First-principles data

## CaAl2O(BO3)2 (R-3c)
HSE06 results
high-frequency dielectric constant ε_∞: 2.34
index of refraction: 1.53
refractive index anisotropy (Δn): 0.070
sub-gap reflectivity R: 0.044
electronic polarizability: 11.5 Å³ per formula unit

## PbCu2O2 (C2/c)
r2SCAN results
high-frequency dielectric constant ε_∞: 7.98
lattice contribution to the permittivity ε_latt: 8.63
index of refraction: 2.82
refractive index anisotropy (Δn): 0.142
sub-gap reflectivity R: 0.228
electronic polarizability: 12.6 Å³ per formula unit

## 6H-perovskite Ba3CaSb2O9
HSE06 results
high-frequency dielectric constant ε_∞: 3.48
index of refraction: 1.87
refractive index anisotropy (Δn): 0.033
sub-gap reflectivity R: 0.091
electronic polarizability: 25.2 Å³ per formula unit

## Mo2O3 (molybdenum(III) oxide) (R-3c)
HSE06 results
high-frequency dielectric constant ε_∞: 6.89
index of refraction: 2.62
refractive index anisotropy (Δn): 0.014
sub-gap reflectivity R: 0.201
electronic polarizability: 9.52 Å³ per formula unit

## Mo3Se2S4 (P-6m2)
HSE06 results
high-frequency dielectric constant ε_∞: 11.3
index of refraction: 3.36
refractive index anisotropy (Δn): 1.545
sub-gap reflectivity R: 0.293
electronic polarizability: 32.4 Å³ per formula unit

## Se2S (P21)
r2SCAN and r2SCAN+rVV10 results
high-frequency dielectric constant ε_∞: 7.60
lattice contribution to the permittivity ε_latt: 0.94
index of refraction: 2.76
refractive index anisotropy (Δn): 1.039
sub-gap reflectivity R: 0.219
electronic polarizability: 13.2 Å³ per formula unit

## LiGaSi2O6 (C2/c)
HSE06 results
high-frequency dielectric constant ε_∞: 2.86
index of refraction: 1.69
refractive index anisotropy (Δn): 0.013
sub-gap reflectivity R: 0.066
electronic polarizability: 9.27 Å³ per formula unit

## ZnMnTe2 (P-4m2)
HSE06 results
high-frequency dielectric constant ε_∞: 6.71
index of refraction: 2.59
refractive index anisotropy (Δn): 0.023
sub-gap reflectivity R: 0.196
electronic polarizability: 18.4 Å³ per formula unit